vdW-DF2 gives CsCl-type AuEr a volume of the conventional unit cell (Z = 1) of 49.04 Å³ and a volume per atom of 24.52 Å³.
DFT-HSE06 gives natisite-type TiNa2GeO5 a volume of the conventional unit cell of 228.2 Å³, a number of atoms in the cell of 18 and a volume per atom of 12.68 Å³.
BEEF-vdW gives Sr2PAt [R-3m, no. 166] a volume of the conventional unit cell (hexagonal axes) of 445.2 Å³, a number of atoms in the cell of 12 and a volume per atom of 37.10 Å³.
DFT-r2SCAN predicts that YLaIn4 [F-43m, no. 216] has a volume of the conventional unit cell of 630.0 Å³ and a number of atoms in the cell of 24.
PET-OMat-S (machine-learned potential) gives Ta3AlC2 [P63/mmc] a volume of the conventional unit cell (Z = 2) of 161.2 Å³ and a volume per atom of 13.43 Å³.
DFT-PBEsol predicts that SnGeSi2O8 [Pmmm, no. 47] has a volume of the conventional unit cell of 112.3 Å³, a number of atoms in the cell of 12 and a volume per atom of 9.355 Å³.
AM05 gives AlInNa2Se4 [I-4, no. 82] a volume of the conventional unit cell of 458.1 Å³, a number of formula units Z of 2 and a volume per atom of 28.63 Å³.
DFT-PBEsol gives GaAlCu3NiHf2 [P3m1, no. 156] a volume of the conventional unit cell (Z = 2) of 233.9 Å³.
SevenNet-0 (machine-learned potential) predicts that ScInLa2O6 [R3, no. 146] has a volume of the conventional unit cell (hexagonal axes) of 429.5 Å³, a number of formula units Z of 3 and a volume per atom of 14.32 Å³.
Tersoff (force field) gives GeSi15 [Amm2, no. 38] a volume of the conventional unit cell of 645.9 Å³ and a number of atoms in the cell of 32.
r2SCAN+rVV10 predicts that Zn2GaSbN4 [Pna21] has a volume of the conventional unit cell of 394.6 Å³, a number of atoms in the cell of 32 and a volume per atom of 12.33 Å³.
DFT-r2SCAN gives CrBa3O6 [R-3, no. 148] a volume of the conventional unit cell (hexagonal axes) of 1043 Å³, a number of formula units Z of 6 and a volume per atom of 17.39 Å³.
DFT-r2SCAN gives AlRh4NbMg4 [Cmmm, no. 65] a volume of the conventional unit cell of 320.4 Å³ and a number of atoms in the cell of 20.
DFT-PBEsol gives GaAl3NbZr [R3m, no. 160] a volume of the conventional unit cell (hexagonal axes) of 291.7 Å³ and a number of atoms in the cell of 18.
r2SCAN+rVV10 gives C9H9CuNO2S [P-1, no. 2] a volume of the conventional unit cell (Z = 2) of 443.0 Å³.
DFT-r2SCAN predicts that GaBa2Si3 [Fmmm, no. 69] has a volume of the conventional unit cell (Z = 8) of 1236 Å³ and a volume per atom of 25.75 Å³.
DFT-PBEsol gives Au2K2Se3S [Amm2, no. 38] a volume of the conventional unit cell of 421.4 Å³, a number of formula units Z of 2 and a volume per atom of 26.34 Å³.
DFT-PBEsol gives lithium aluminum selenide [Aem2, no. 39] a volume of the conventional unit cell (Z = 8) of 737.1 Å³ and a volume per atom of 23.03 Å³.
DFT-r2SCAN predicts that InLa2MgN [P4/mmm, no. 123] has a volume of the conventional unit cell of 119.8 Å³ and a number of formula units Z of 1.
DFT-r2SCAN gives Ta6Ba3Si4O26 [P-62m, no. 189] a volume of the conventional unit cell (39 atoms) of 546.8 Å³.
r2SCAN+rVV10 gives K2SnI4 [C2/m] a volume of the conventional unit cell (Z = 4) of 1310 Å³ and a volume per atom of 46.77 Å³.
DFT-r2SCAN predicts that CdCs2Ge [P-6m2, no. 187] has a volume of the conventional unit cell of 424.9 Å³ and a number of atoms in the cell of 8.
r2SCAN+rVV10 gives C12H12N4 [P2_1/c, no. 14] a volume of the conventional unit cell of 476.0 Å³ and a number of formula units Z of 2.
mBEEF predicts that W2Ta3 [I4/mmm, no. 139] has a volume of the conventional unit cell (Z = 2) of 164.1 Å³.